Simulation summary

Within DFT (PBEsol), Ta3Nb3Zn2 in R32 (1/1 SL) is found to have a ΔH_f of 0.05 eV per atom.